Simulation summary

Crystal & Space group & Method & Result \\
\hline
TiRh7 & Fm-3m, no. 225 & DFT (r2SCAN) & volume of the unit cell (Z = 4) 442.2 Å³ \\
LuScIn2 & P4/mmm, no. 123 & GAM & volume of the unit cell (4 atoms) 98.76 Å³; volume per atom 24.69 Å³ \\
ordered Sn0.2Ge0.4Si0.4 & C2, no. 5 & r2SCAN+rVV10 & volume of the unit cell (20 atoms) 469.2 Å³; volume per atom 23.46 Å³ \\
delafossite CuScO2 & R-3m, no. 166 & DFT (r2SCAN) & volume of the unit cell (hexagonal axes, Z = 3) 153.2 Å³; volume per atom 12.77 Å³ \\
K2CaMnV2O8 & P-3m1, no. 164 & DFT (r2SCAN) & volume of the unit cell 193.3 Å³; number of atoms in the cell 14 \\
rock-salt AlAs & Fm-3m & WC & volume of the unit cell 145.6 Å³; number of formula units Z 4 \\
Pb4SO3 & Pm, no. 6 & r2SCAN+rVV10 & volume of the unit cell 176.6 Å³; number of atoms in the cell 8 \\
Ta3MoC4 & R-3m & DFT (PBEsol) & volume of the unit cell (hexagonal axes, 24 atoms) 257.9 Å³; volume per atom 10.74 Å³ \\
CuCdSn2O6 & R3, no. 146 & DFT (PBEsol) & volume of the unit cell (hexagonal axes, 30 atoms) 362.8 Å³ \\
TiNb2Sn & P4_2/mmc, no. 131 & DFT (r2SCAN) & volume of the unit cell (Z = 2) 147.3 Å³; volume per atom 18.42 Å³ \\
Au5InSi & P4/mmm, no. 123 & DFT (r2SCAN) & volume of the unit cell 126.9 Å³; number of atoms in the cell 7; volume per atom 18.13 Å³ \\
PdIF & Pca2_1, no. 29 & rev-vdW-DF2 & volume of the unit cell (12 atoms) 253.2 Å³; volume per atom 21.10 Å³ \\
Ge3Si & P-4m2 & GFN1-xTB (tight binding) & volume of the unit cell 94.88 Å³; number of formula units Z 1 \\
stannite Cu2HgGeS4 & I-42m, no. 121 & HSE12s+SOC & volume of the unit cell (Z = 2) 323.1 Å³; volume per atom 20.20 Å³ \\
Hf3TaSiGe & Aem2, no. 39 & PET-MAD-S 1.6 (machine-learned potential) & volume of the unit cell 434.2 Å³; number of atoms in the cell 24 \\
Co5ZnGa4 & P4/mmm & DFT (r2SCAN) & volume of the unit cell (10 atoms) 117.0 Å³ \\